DFT results

CaSc2VO6 in P1
functional: r²SCAN+U
unit cell volume (Z = 1): 117.5 Å³

SnGeSi4 in C222_1
functional: PBEsol
unit cell volume: 540.7 Å³
number of formula units Z: 4